* Sr2InAlS5 (Cmc21), electrons: HSE06+SOC Seebeck coefficient α for a doping density of 1e+18/cm³ at 900 K -603 uV/K, Seebeck coefficient α for a doping density of 1e+19/cm³ at 900 K -408 uV/K, Seebeck coefficient α for a doping density of 1e+20/cm³ at 900 K -238 uV/K, Seebeck coefficient α for a doping density of 1e+21/cm³ at 900 K -115 uV/K